Simulation summary

## YCuSe2 (space group P21/c)
PET-OMat-S+D3(BJ) (machine-learned potential) results
unit cell volume: 323.6 Å³
number of formula units Z: 4

## Al1 F4 In1 (space group C222<sub>1</sub>, no. 20)
DFT (PBE) results
unit cell volume: 571.0 Å³
number of formula units Z: 4

## Au4 Hg1 Sb12 (space group Im-3, no. 204)
DFT (r2SCAN) results
unit cell volume: 942.8 Å³
number of atoms in the cell: 34

## Au1 Ga2 V1 (space group P4/mmm, no. 123)
hybrid DFT (HSE06) results
unit cell volume (4 atoms): 60.77 Å³

## NbAuAg (space group Cmme)
hybrid DFT (HSE06) results
unit cell volume: 210.6 Å³
number of atoms in the cell: 12

## Y3CuIn2Al3 (space group P-62m)
MS0 results
unit cell volume: 195.2 Å³
number of atoms in the cell: 9

## Ir1 Mo2 Pt5 (space group Amm2, no. 38)
SOGGA results
unit cell volume (16 atoms): 235.5 Å³
volume per atom: 14.72 Å³

## Ge1 Nb4 Ni4 Si3 (space group I4mm, no. 107)
MACE-MPA-0 (machine-learned potential) results
unit cell volume: 335.1 Å³
number of formula units Z: 2